Computed values

- CsUBr6 (space group R-3m): r2SCAN+U shifted to the HSE06 gap n_⊥c (λ = 589 nm) 1.93, index of refraction for c-polarized light (589 nm) 1.94
- MgRh2Sn (space group Fm-3m): r²SCAN bulk modulus B 166 GPa
- Tl2PbCrCl6 (space group P-1): r2SCAN+U+rVV10 magnetic moment per atom 0.00 μB per atom
- palladium monotelluride (PdTe) (space group Cmcm): optB88-vdW electronic density of states near the Fermi level (within about 0.4 eV) 0.579 states/eV per atom